1. Zn2SnTe4 (P-42m), p-type carriers: HSE06 + SOC highest power factor over relaxation time (300 K) 5.7 ×10¹⁰ W/(m K² s), highest power factor over relaxation time (600 K) 22 ×10¹⁰ W/(m K² s), highest power factor over relaxation time (900 K) 43 ×10¹⁰ W/(m K² s)
2. BeZnSn2As4 (I-4), n-type conduction: r²SCAN + SOC (remark: The undoped crystal's own electrons and holes change the coefficient by 10 μV/K or more up to 10¹⁸ per cm³ at 900 K, and the second set's often at heavier doping and lower temperature too. Those values hang on the gap, and on giving electrons and holes the same relaxation time. r2SCAN usually makes a gap too narrow. HSE06 gives these bands a gap of 1.09 eV) highest power factor over relaxation time (with a coefficient of at least 100 microvolt per K, 300 K) 5.1 ×10¹⁰ W/(m K² s), highest power factor over relaxation time (with a coefficient of at least 100 microvolt per K, 600 K) 36 ×10¹⁰ W/(m K² s)
3. kermesite (Sb2OS2) (P-1), holes: r²SCAN + SOC highest power factor over relaxation time (300 K) 6.0 ×10¹⁰ W/(m K² s), highest power factor over relaxation time (600 K) 10 ×10¹⁰ W/(m K² s), highest power factor over relaxation time (900 K) 13 ×10¹⁰ W/(m K² s)
4. Ba5As2OS (Cmc21), p-type carriers: r²SCAN + SOC (remark: The undoped crystal's own electrons and holes change the coefficient by 10 μV/K or more up to 10¹⁸ per cm³ at 900 K, and the second set's often at heavier doping and lower temperature too. Those values hang on the gap, and on giving electrons and holes the same relaxation time. r2SCAN usually makes a gap too narrow. HSE06 gives these bands a gap of 1.12 eV) highest power factor over relaxation time (300 K) 3.9 ×10¹⁰ W/(m K² s), highest power factor over relaxation time (600 K) 8.3 ×10¹⁰ W/(m K² s), highest power factor over relaxation time (900 K) 12 ×10¹⁰ W/(m K² s)
5. Te2SO7 (Pmn21), n-type conduction: HSE06 + SOC highest power factor over relaxation time (300 K) 14 ×10¹⁰ W/(m K² s), highest power factor over relaxation time (600 K) 30 ×10¹⁰ W/(m K² s), highest power factor over relaxation time (900 K) 37 ×10¹⁰ W/(m K² s)
6. Cu2HgSiTe3Se (Cm), p-type carriers: r²SCAN + SOC (remark: The undoped crystal's own electrons and holes change the coefficient by 10 μV/K or more up to 10¹⁸ per cm³ at 300 K, up to 10¹⁹ at 600 K and up to 10²⁰ at 900 K, and the second set's often at heavier doping and lower temperature too. Those values, of which some even have their sign reversed, hang on the gap, and on giving electrons and holes the same relaxation time. r2SCAN usually makes a gap too narrow. HSE06 gives these bands a gap of 0.59 eV) highest power factor over relaxation time (300 K) 6.7 ×10¹⁰ W/(m K² s), highest power factor over relaxation time (600 K) 25 ×10¹⁰ W/(m K² s), highest power factor over relaxation time (900 K) 47 ×10¹⁰ W/(m K² s)
7. β-sodium aluminum dioxide, n-type conduction: HSE06 + SOC highest power factor over relaxation time (300 K) 2.8 ×10¹⁰ W/(m K² s), highest power factor over relaxation time (600 K) 7.7 ×10¹⁰ W/(m K² s), highest power factor over relaxation time (900 K) 14 ×10¹⁰ W/(m K² s)
8. Cu2CdSnTe2S2 (Fmm2), n-type conduction: r²SCAN + SOC (remark: The undoped crystal's own electrons and holes change the coefficient by 10 μV/K or more up to 10¹⁸ per cm³ at 300 K, up to 10¹⁹ at 600 K and up to 10²⁰ at 900 K, and the second set's often at heavier doping and lower temperature too. Those values hang on the gap, and on giving electrons and holes the same relaxation time. r2SCAN usually makes a gap too narrow. HSE06 gives these bands a gap of 0.53 eV) highest power factor over relaxation time (with a coefficient of at least 100 microvolt per K, 900 K) 15 ×10¹⁰ W/(m K² s)